Q: What does r2SCAN meta-GGA give for Ti6Mn5Au (#71)?
A: The μ_0M_s is 0.40 T and the spin polarization ratio at the Fermi level is -33 %.

Q: What does r2SCAN meta-GGA give for MgFePdPt (#216)?
A: The μ_0M_s is 0.74 T and the spin polarization ratio at the Fermi level is -54 %.

Task: estimate the r2SCAN+U+rVV10 result for MgCo(OH)2Cl2 (#156).
Answer: μ_0M_s 0.35 T

Task: estimate the r2SCAN meta-GGA result for Li7PtO6 (R3).
Answer: μ_0M_s 0.093 T and spin polarization ratio at the Fermi level -97 %